DFT results

[GGA-PBEsol] Rh-Cu-Ga compound Rh5CuGa4 (P4/mmm): electronic density of states near the Fermi level (within about 0.2 eV) = 0.345 states/eV per atom
[DFT-LDA] MgC2 (magnesium carbide) (P6/mmm), on the lattice of MgB2: electronic density of states near the Fermi level (within about 0.2 eV) = 0.432 states/eV per atom, ⟨vF⟩ = 7.416 10⁵ m/s
[r²SCAN-L] TiNb2Mn3 (P4/mmm), +1% uniaxial strain along [100], other dimensions held: electronic density of states near the Fermi level (within about 0.2 eV) = 0.584 states/eV per atom, near-EF spin polarization = -40.52 %, largest local spin magnetic moment μ_spin = 0.373 Bohr magnetons
[GGA-PBEsol] Cs2Li2RhO4 (cesium lithium rhodium oxide) (Immm): electronic density of states near the Fermi level (within about 0.2 eV) = 0.405 states/eV per atom, near-EF spin polarization = -88.73 %, largest local spin magnetic moment μ_spin = 0.534 Bohr magnetons
[GGA-PBEsol] CoNiW2P4 (P-3m1), +4.5% shear strain between [0001] and [1-100]: electronic density of states near the Fermi level (within about 0.2 eV) = 0.318 states/eV per atom, strain energy Es = 14.38 meV/atom, shear component of the stress tensor = 7.889 GPa
[DFT-LDA] ordered Sn0.375Ge0.625 (P-43m): electronic density of states near the Fermi level (within about 0.2 eV) = 0.048 states/eV per atom
[HISS] Zr3NbN4 (zirconium niobium nitride) (R-3m), (11-20) surface, 4.8 Å film: electronic density of states near the Fermi level (within about 0.2 eV) = 0.538 states/eV per atom
[HSE06+D3(BJ)] PtVTe3S (P3m1): electronic density of states near the Fermi level (within about 0.2 eV) = 0.279 states/eV per atom, near-EF spin polarization = 12.75 %, largest local spin magnetic moment μ_spin = 1.913 Bohr magnetons
[r2SCAN meta-GGA] Cd-Al compound Cd2Al3 (P-3m1): electronic density of states near the Fermi level (within about 0.2 eV) = 0.359 states/eV per atom
[r2SCAN meta-GGA] Bi3SbTe2 (C2/c), (010) surface, 20.9 Å film: electronic density of states near the Fermi level (within about 0.2 eV) = 0.560 states/eV per atom
[r²SCAN-L] LaPd4Pt (Cmmm): electronic density of states near the Fermi level (within about 0.2 eV) = 0.740 states/eV per atom
[HSE06 hybrid DFT] Ca-Pd-Sn compound CaPd2Sn (Pmmn), (100) surface, 11.4 Å film: electronic density of states near the Fermi level (within about 0.2 eV) = 0.372 states/eV per atom
[GGA-PBEsol] Zr-Ir-Cu compound ZrIrCu (Cmcm), (100) surface, 6.3 Å film: electronic density of states near the Fermi level (within about 0.2 eV) = 0.644 states/eV per atom
[AM05] Sc-Pt-Ga compound ScPt2Ga7 (I4/mmm): electronic density of states near the Fermi level (within about 0.2 eV) = 0.268 states/eV per atom
[HSE06 hybrid DFT] SrTlO3 (strontium thallium oxide) (Pm-3m): electronic density of states near the Fermi level (within about 0.2 eV) = 0.126 states/eV per atom
[r2SCAN meta-GGA] Au-Al compound AuAl (P2_1/m), +1.5% uniaxial strain along [001]: electronic density of states near the Fermi level (within about 0.2 eV) = 0.222 states/eV per atom
[r²SCAN+SOC] Mg-La-Ni-In compound MgLa2NiIn (P4/mmm), +1.5% shear strain between [110] and [001]: electronic density of states near the Fermi level (within about 0.2 eV) = 0.781 states/eV per atom, strain energy Es = 0.450 meV/atom, shear component of the stress tensor = 0.338 GPa
[PBEsol+SOC] Ta-Pt-Pd compound Ta4Pt5Pd (P4/mmm), +4.5% uniaxial strain along [100]: electronic density of states near the Fermi level (within about 0.2 eV) = 0.755 states/eV per atom, uniaxial stress (+ tensile, − compressive) = 10.38 GPa
[TPSS] Mo-Ru compound Mo3Ru (P4/mmm): electronic density of states near the Fermi level (within about 0.2 eV) = 1.194 states/eV per atom, ⟨vF⟩ = 3.437 10⁵ m/s
[HSE06 hybrid DFT] Ni2AgSi (nickel silver silicide), thin (110)-oriented layer, about 8 Å thick (on the ordered crystal's own axes), with Zn for the outermost Ag: electronic density of states near the Fermi level (within about 0.2 eV) = 0.365 states/eV per atom
[LDA (VWN)] Mo-Ni compound MoNi3 (P6_3/mmc): electronic density of states near the Fermi level (within about 0.2 eV) = 1.052 states/eV per atom
[optB86b-vdW] WPt3 (Pmmm): electronic density of states near the Fermi level (within about 0.2 eV) = 0.651 states/eV per atom, ⟨vF⟩ = 5.635 10⁵ m/s
[LAK] Ni-Al compound Ni2Al (I4/mmm): electronic density of states near the Fermi level (within about 0.2 eV) = 0.655 states/eV per atom, ⟨vF⟩ = 3.852 10⁵ m/s
[r²SCAN+D3(BJ)] Be4B (beryllium boride) (P4/nmm): electronic density of states near the Fermi level (within about 0.2 eV) = 0.082 states/eV per atom